First-principles data

Hf2RuPd (space group Fm-3m) by r2SCAN => theoretical E_gap 0.00 eV
CsRb2SbF6 (space group R3) by PBEsol+D3 => theoretical E_gap 4.25 eV
(001) Zr4NbC4 surface (space group I4/m), film thickness 9.3 Å by r2SCAN+SOC => theoretical E_gap 0.00 eV
CuAlSe2 (space group P42/m), +2.25% equibiaxial strain in (001) by HSE06 => theoretical E_gap 3.82 eV [experiment: unstrained CuAlSe2 (I-42d): band gap = 2.6 eV]
MnHCO3 (space group P21/c) by HSE06 => theoretical E_gap 3.16 eV
POFCl2 (space group P21/c), pressure: 6 GPa by evGW0@PBEsol => theoretical E_gap 8.94 eV
Li2PbTiO4 (space group Pmn21) by HSE06 => theoretical E_gap 4.47 eV
TiMoCo6 (space group P-6m2), pressure: 16 GPa by LDA => theoretical E_gap 0.00 eV